Within GLLB-SC, InAlPSb (space group Pmm2, orthorhombic) (-2% biaxial strain in the (001) plane) is found to have a computed band gap of 0.58 eV.

The S self-interstitial (S_i) in MgHg2S3 (space group Imm2, orthorhombic) (in the growth that favours it most) was studied in r2SCAN+rVV10 with HSE06 band edges, where its formation energy with Fermi level in mid gap equals 1.11 eV.